Computed values

Q: What does r2SCAN+rVV10, against HSE06's band edges give for Ag on Zn's site in CdZn4Te5 [P3m1] (remark: with a trapped carrier that spread in a larger cell)?
A: The EA − EV is 0.41 eV and the depth of the deepest CTL from the closest band edge is 0.41 eV.

Q: What does r2SCAN, against HSE06's band edges give for a phosphorus-for-selenium substitution in zinc beryllium selenide ZnBe2Se3 [Cc, no. 9]?
A: The EA − EV is 0.92 eV and the depth of the deepest CTL from the closest band edge is 0.92 eV.